DFT results

Formula	Space group	Case	Theory	Result
Tl2Hf7N6	P-3m1, #164	-	r2SCAN	volume 14.1 A^3/atom
BaLaAgTe2S	Cmcm	holes	HSE06+SOC	Seebeck coefficient at room temperature and a carrier concentration of 1e+18 cm⁻³ 484 μV/K; Seebeck coefficient at room temperature and a carrier concentration of 1e+19 cm⁻³ 296 μV/K; Seebeck coefficient at room temperature and a carrier concentration of 1e+20 cm⁻³ 138 μV/K; Seebeck coefficient at room temperature and a carrier concentration of 1e+21 cm⁻³ 36 μV/K
Cu3Sn	-	(001) surface slab, about 10 Å thick	optB88-vdW	WF 4.40 eV
LiTiO(AsO4)	Pnma, #62	-	r2SCAN+SOC	VB spin splitting 0.00 meV; k-linear spin-splitting coefficient of the valence band 0.00 eV Å; spin splitting of the conduction band 0.00 meV; CB spin-splitting coefficient α 0.00 eV Å
Ba2RhNbO6	Fm-3m, #225	at 600 K	r2SCAN	lattice thermal conductivity κ_L 4.9 W/m-K; isotopically pure κ_ph 5.0 W/m-K; phonon thermal conductivity κ_ph in grains of size 100 nm 3.8 W/m-K; lattice thermal diffusivity (D_lat) 1.7 mm²/s; volumetric heat capacity at constant volume 2.93 MJ/(m³ K); heat-capacity-weighted phonon–phonon linewidth in per cent of frequency 3.7
HfTi2Sn	Pmmm, #47	-	PBEsol	electrical resistivity at 300 K 46.5 uOhm cm
HgGa4Sb4Te	R3m, #160	Va(Ga) center, site 3a at 0 0 0.2, in the growth that favours it most	r2SCAN+rVV10 with HSE06 band edges	defect formation energy at the valence band maximum (q = +1) 2.59 eV; defect formation energy at the valence band maximum (q = 0) 2.21 eV; defect formation energy at the valence band maximum (q = -1) 2.23 eV; defect formation energy at the valence band maximum (q = -2) 2.38 eV; defect formation energy at the valence band maximum (q = -3) 2.76 eV
NiRh2Se4	C2/m	-	r2SCAN	second-order elastic constant C11 103 GPa; second-order elastic constant C12 43.0 GPa; second-order elastic constant C13 48.8 GPa; second-order elastic constant C22 170 GPa; second-order elastic constant C23 82.1 GPa; second-order elastic constant C33 130 GPa
W2B	I4/mcm	W 4f core level, reference: tungsten, in space group 229	r2SCAN	binding energy with respect to E_F 31.30 eV; core-level shift -0.10 eV; initial-state contribution to the binding energy shift 0.00 eV; final-state screening contribution to the chemical shift -0.09 eV
LaPt2P2	P4/nmm	-	r2SCAN	resistivity × MFP, worst axis 50.8 ×10⁻¹⁶ Ω m²
ScInF6	R-3	-	DD-r2SCANH with spin-orbit coupling	lowest direct band-to-band transition energy minus band gap in DD-r2SCANH 0.00 eV
WMn2B	Cmcm, #63	-	r2SCAN	maximum sphere-projected spin moment 1.86 Bohr magnetons; energy of the most stable non-altermagnetic spin configuration with respect to the most stable altermagnetic one -80 meV per magnetic atom